Simulation summary

1. fcc yttrium: DFT-PBEsol unit cell volume (4 atoms) 123.0 Å³
2. K4AgCl5 in R-3m: r²SCAN+D3(BJ)-ATM unit cell volume (hexagonal axes, Z = 3) 842.2 Å³, volume per atom 28.07 Å³
3. monoclinic Re₂PdO₈ in C2/m, no. 12: r²SCAN+rVV10 unit cell volume 339.9 Å³, number of atoms in the cell 22, volume per atom 15.45 Å³
4. orthorhombic Ga₄PAsSb₂ in Pmm2, no. 25: HISS unit cell volume 196.7 Å³, number of formula units Z 1